Computed values

crystal & space group & theory & vibrational entropy (50 K) [J/(mol K)] & vibrational entropy (100 K) [J/(mol K)] & vibrational entropy (200 K) [J/(mol K)] & vibrational entropy (298 K) [J/(mol K)] & vibrational entropy (600 K) [J/(mol K)] & vibrational entropy (1000 K) [J/(mol K)] \\
\hline
BaDy2MnO5 & Pnma & r2SCAN+U & 19.8 & 65.7 & 154.8 & 225.9 & 368.1 & 479.7 \\